Task: estimate the r²SCAN result for orthorhombic ordered Cd0.25Zn0.75O (010) (Pmn2_1) (terminated by CdZnO over O).
Answer: filled surface states above valence top 0.20 eV and tensile surface stress averaged over directions -0.9 N/m

Task: estimate the r²SCAN result for monoclinic TaVO5 (10-1) (P2_1/c) (terminated by O over O, O, V, V, O and TaO3).
Answer: filled surface states above valence top 1.50 eV and tensile surface stress averaged over directions 0.5 N/m

Q: What does r2SCAN+U give for monoclinic NaMnGe2O6 (11-1) (C2/c) (terminated by NaO over Ge)?
A: The filled surface states above valence top is 0.24 eV and the tensile surface stress averaged over directions is 0.2 N/m.

Task: estimate the r²SCAN result for cubic tin dioxide (111) (Pa-3) (terminated by 3 O over Sn4O2).
Answer: filled surface states above valence top 0.40 eV and tensile surface stress averaged over directions 3.5 N/m